DFT results

Q: What does DFT-r2SCAN give for Ga₂RuO₆ (#14)?
A: The unit-cell volume (Z = 8) is 774.7 Å³.

Task: estimate the DFT-PBEsol result for PdAu₃Sn₆ (#156).
Answer: cell volume 231.7 Å³ and number of formula units Z 1

Q: What does DFT-r2SCAN give for WNi₂RhPt (#11)?
A: The conventional cell volume (Z = 2) is 131.2 Å³.

Q: What does GFN1-xTB (tight binding) give for MoZrS₄ (#65) (remark: doubtful: it relaxed to a cell whose proportions differ from the given one's by over 8%)?
A: The cell volume is 252.9 Å³ and the number of formula units Z is 2.

Task: estimate the optB86b-vdW result for Hf₅Ga₃ (#193).
Answer: cell volume V 308.5 Å³ and number of atoms in the cell 16

Task: estimate the DFT-HSE06 result for NbCr₃ (#71).
Answer: conventional cell volume 102.9 Å³ and number of atoms in the cell 8

Task: estimate the DFT-r2SCAN result for La₂IrSn₄ (#38).
Answer: unit-cell volume 380.4 Å³, number of formula units Z 2 and volume per atom 27.17 Å³

Q: What does WC give for AgHSe (#9)?
A: The unit cell volume is 219.9 Å³, the number of formula units Z is 4 and the volume per atom is 18.32 Å³.

Task: estimate the PET-OMat-S (machine-learned potential) result for In9SnBi2 (P4/mmm).
Answer: unit cell volume (Z = 1) 346.3 Å³

Task: estimate the DFT (LDA) result for RuSi (ruthenium monosilicide) (#12).
Answer: unit cell volume (Z = 4) 115.2 Å³

Q: What does PBEsol+D3 give for Cu₂C₄N₂H₄IBr (#1)?
A: The volume of the unit cell is 187.9 Å³ and the number of formula units Z is 1.

Task: estimate the DFT (LDA) result for Pb₂TeBr₂ (#166).
Answer: conventional cell volume (hexagonal axes, 15 atoms) 490.6 Å³ and volume per atom 32.71 Å³

Q: What does r2SCAN-L give for CuAg (#51)?
A: The volume of the unit cell is 59.27 Å³, the number of formula units Z is 2 and the volume per atom is 14.82 Å³.

Task: estimate the r2SCAN+D3(BJ)-ATM result for CaMgZn₂Al (#119).
Answer: conventional cell volume 202.6 Å³ and number of atoms in the cell 10

Q: What does HISS give for Sn2GePb5 (Pm)?
A: The cell volume V (8 atoms) is 293.2 Å³.

Q: What does EAM (force field) give for FeNi₂Ag (#166)?
A: The unit-cell volume (hexagonal axes) is 155.8 Å³ and the number of formula units Z is 3.